{"formula": "MgHf₂Zr", "sg": "P4mm", "xc": "WC", "cell volume V [Å³]": 88.04, "number of atoms in the cell": 4}
{"formula": "ZrCo6Ge3Si3", "sg": "P-6m2", "xc": "r2SCAN", "cell volume V (Z = 1) [Å³]": 160.1}
{"formula": "TaCoPd₆", "sg": "P6̄m2", "xc": "PBEsol", "cell volume V (Z = 1) [Å³]": 115.2}
{"formula": "PbO", "sg": "Pnma", "xc": "r²SCAN+rVV10", "cell volume V [Å³]": 150.2, "number of atoms in the cell": 8}
{"formula": "Zn₂SiSe₄", "sg": "I4̄2d", "xc": "PBEsol", "cell volume V (28 atoms) [Å³]": 630.3, "volume per atom [Å³]": 22.51}
{"formula": "MgRuSn", "sg": "I4mm", "xc": "r2SCAN", "cell volume V (6 atoms) [Å³]": 102.6}
{"formula": "Pb6CdSe7", "sg": "I4/mmm", "xc": "HSE06", "cell volume V (Z = 2) [Å³]": 802.1}
{"formula": "Cu₂P₂O₇", "sg": "P2₁/c", "xc": "PBEsol", "cell volume V [Å³]": 238.9, "number of formula units Z": 2, "volume per atom [Å³]": 10.86}
{"formula": "TiVO₃", "sg": "R3c", "xc": "r²SCAN+U+rVV10", "cell volume V (hexagonal axes) [Å³]": 309.6, "number of atoms in the cell": 30}
{"formula": "Rh₂Co₃", "sg": "I4/mmm", "xc": "PBEsol", "cell volume V (10 atoms) [Å³]": 117.3}
{"formula": "HfZrS₂Se₂", "sg": "C2/m", "xc": "r²SCAN+rVV10", "cell volume V [Å³]": 580.0, "number of formula units Z": 4}
{"formula": "K2BiNbO6", "sg": "Fm-3m", "xc": "r2SCAN", "cell volume V [Å³]": 542.0, "number of formula units Z": 4, "volume per atom [Å³]": 13.55}
{"formula": "BaAgP", "sg": "P6₃/mmc", "xc": "r²SCAN+rVV10", "cell volume V [Å³]": 154.3, "number of formula units Z": 2}
{"formula": "Zn₂SSe", "sg": "P3m1", "xc": "LDA", "cell volume V [Å³]": 79.67, "number of formula units Z": 1, "volume per atom [Å³]": 19.92}
{"formula": "SrSi₄O₉", "sg": "P321", "xc": "r2SCAN", "cell volume V (42 atoms) [Å³]": 472.9}
{"formula": "HfZr₂TiO₈", "sg": "C2/m", "xc": "SevenNet-l3i5 (machine-learned potential)", "cell volume V [Å³]": 300.1, "number of formula units Z": 2}